Simulation summary

crystal, space group, system, method, surface HSE06 electron affinity [eV], HSE06 depth of the valence band maximum below the vacuum level [eV]
monoclinic YSc₃O₆, "P2₁/m, monoclinic", (301̄) surface, "HSE06, as a correction to r2SCAN", 3.12, 7.39